First-principles data

Formula, Space group, Method, Cell volume [Å³], Number of formula units Z
KP3, I4/mcm, DFT-r2SCAN, 496.3, 4